First-principles data

LaSbO2Te [I4mm]
functional: DFT (PBEsol)
cell volume V (10 atoms): 195.5 Å³
volume per atom: 19.55 Å³

AgTaSe3 [Cmcm]
functional: HSEsol
cell volume V: 413.2 Å³
number of formula units Z: 4

PbSi4C5 [I-4]
functional: PET-OMAD-S+D3(BJ) (machine-learned potential)
cell volume (20 atoms): 226.6 Å³

RbKSb2F8 [C2]
functional: DFT (PBEsol)
unit cell volume: 451.3 Å³
number of atoms in the cell: 24
volume per atom: 18.81 Å³

FeCoNi6 [Cmcm]
functional: DFT (PBEsol)
conventional cell volume (Z = 4): 336.2 Å³
volume per atom: 10.51 Å³

SnSiGe2 [P-4m2]
functional: r2SCAN+rVV10
unit cell volume: 98.56 Å³
number of formula units Z: 1

Ti6Nb2VZn3 [Cmmm]
functional: hybrid DFT (HSE06)
unit cell volume: 389.9 Å³
number of formula units Z: 2

InMo3Se3 [P6_3/m]
functional: r2SCAN+rVV10
volume of the conventional unit cell (14 atoms): 307.0 Å³

TaRu2 [Cmmm]
functional: DFT (r2SCAN)
volume of the conventional unit cell: 179.4 Å³
number of atoms in the cell: 12

KTi6O4N4 [P2_1/m]
functional: DFT (r2SCAN)
volume of the conventional unit cell: 347.7 Å³
number of formula units Z: 2
volume per atom: 11.59 Å³

Ca2BiVO6 [I4/m]
functional: DFT (PBE)
volume of the unit cell (Z = 2): 267.8 Å³
volume per atom: 13.39 Å³

CrZrCN [R3m]
functional: PET-OMat-S (machine-learned potential)
remark: not the ground state
conventional cell volume (hexagonal axes, Z = 3): 129.3 Å³

magnesium germanium arsenide (MgGeAs2) [Pna2_1]
functional: DFT (LDA)
volume of the conventional unit cell: 387.5 Å³
number of formula units Z: 4

Hf3ZrCN3 [Pmm2]
functional: DFT (PBEsol)
cell volume (8 atoms): 93.83 Å³

V4PtZn [P4/mmm]
functional: BEEF-vdW
conventional cell volume: 84.85 Å³
number of formula units Z: 1

Al5Si3 [Pmma]
functional: DFT (r2SCAN)
volume of the conventional unit cell: 562.9 Å³
number of formula units Z: 4